{"compound": "BaLaAuTe3", "space_group": "Cmcm", "method": "r2SCAN+rVV10", "net magnetic moment μ [μ_B/atom]": 0.0}
{"compound": "OsPTe", "space_group": "P2_1/c", "method": "r2SCAN meta-GGA", "net magnetic moment μ [μ_B/atom]": 0.0}
{"compound": "GdOF", "space_group": "Cm", "method": "r2SCAN meta-GGA", "remark": "the magnetic order is undecided", "net magnetic moment μ [μ_B/atom]": 0.0}
{"compound": "NiLuAs", "space_group": "P6_3/mmc", "method": "r2SCAN meta-GGA", "net magnetic moment μ [μ_B/atom]": 0.0}
{"compound": "anti-K2NiF4-type Ca4Sb2O", "method": "DFT (PBE)", "net magnetic moment μ [μ_B/atom]": 0.0}
{"compound": "Tl2Pd2Ba", "space_group": "I4/mmm", "method": "r2SCAN meta-GGA", "net magnetic moment μ [μ_B/atom]": 0.0}
{"compound": "Ga2S3O10F2", "space_group": "Cm", "method": "r2SCAN+rVV10", "net magnetic moment μ [μ_B/atom]": 0.0}
{"compound": "Sn2SrAs2", "space_group": "P-3m1", "method": "HSE06 hybrid DFT", "net magnetic moment μ [μ_B/atom]": 0.0}
{"compound": "Dion–Jacobson Ta2LaRbO7", "method": "r2SCAN meta-GGA", "net magnetic moment μ [μ_B/atom]": 0.0}
{"compound": "Al3NiTi2", "space_group": "P6_3/mmc", "method": "DFT (PBE)", "net magnetic moment μ [μ_B/atom]": 0.3}
{"compound": "KNa4(CN2)2(N3)", "space_group": "C2/m", "method": "r2SCAN meta-GGA", "net magnetic moment μ [μ_B/atom]": 0.0}
{"compound": "AuCsBrCl2", "space_group": "P4/mmm", "method": "r2SCAN meta-GGA", "net magnetic moment μ [μ_B/atom]": 0.0}
{"compound": "Mo3LaLiO8", "space_group": "P3m1", "method": "DFT-LDA", "net magnetic moment μ [μ_B/atom]": 0.0}
{"compound": "ReZnCl6", "space_group": "Fm-3m", "method": "r2SCAN meta-GGA", "net magnetic moment μ [μ_B/atom]": 0.0}
{"compound": "AlIrY", "space_group": "Pnma", "method": "DFT (PBE)", "net magnetic moment μ [μ_B/atom]": 0.0}
{"compound": "Pd2Mn", "space_group": "Pnma", "system": "-2% (001) biaxial strain", "method": "DFT (PBEsol)", "net magnetic moment μ [μ_B/atom]": 0.0}
{"compound": "FeNiCs2O4", "space_group": "Cmc2_1", "method": "r2SCAN+U", "remark": "the magnetic order is undecided", "net magnetic moment μ [μ_B/atom]": 0.2}
{"compound": "Hg3ZnBr4", "space_group": "C2/m", "method": "r2SCAN+D4", "net magnetic moment μ [μ_B/atom]": 0.0}
{"compound": "V2TiS3", "space_group": "P6_3/mmc", "method": "DFT (PBE)", "net magnetic moment μ [μ_B/atom]": 0.0}
{"compound": "NiK2C2", "space_group": "P-3m1", "method": "r2SCAN meta-GGA", "net magnetic moment μ [μ_B/atom]": 0.0}
{"compound": "Mn3TeO6", "space_group": "R-3", "method": "r2SCAN+U+rVV10", "net magnetic moment μ [μ_B/atom]": 0.0}
{"compound": "1T-Nb2CS2", "space_group": "P-3m1", "method": "optB86b-vdW", "net magnetic moment μ [μ_B/atom]": 0.0}
{"compound": "Ba2PdUO6", "space_group": "Fm-3m", "method": "r2SCAN+U", "net magnetic moment μ [μ_B/atom]": 0.0}
{"compound": "CuAgF3", "space_group": "I4/mcm", "method": "r2SCAN meta-GGA", "net magnetic moment μ [μ_B/atom]": 0.2}